Calculated properties

formula, symmetry, system, method, result
CaAuGaAl2, I4mm, -, r²SCAN, N_3d(EF) of Ca in states/(eV·Ca atom) 0.25; N_5d(EF) of Au in states/(eV·Au atom) 0.077; N_4s(EF) of Ga in states/(eV·Ga atom) 0.020; N_4p(EF) of Ga in states/(eV·Ga atom) 0.41; N_3p(EF) of Al in states/(eV·Al atom) 0.28
AgBiW2O8, C2/m, electrons, r²SCAN + SOC, max. power factor/τ (T = 300 K) 6.7 ×10¹⁰ W/(m K² s); max. power factor/τ (T = 600 K) 15 ×10¹⁰ W/(m K² s); max. power factor/τ (T = 900 K) 18 ×10¹⁰ W/(m K² s)
LaAl, Pbcm, -, r²SCAN, average La Bader charge 1.00 e; average Al Bader charge -1.00 e
Pb2Bi2S5, -, "sheet, two layers, turned 180°, S over a deeper S", r²SCAN+rVV10, a 4.087 Å; average distance from each atom to its closest neighbor 2.851 Å; height difference Δz between the highest and lowest atoms 29.83 Å; distance between the centres of the two layers 16.29 Å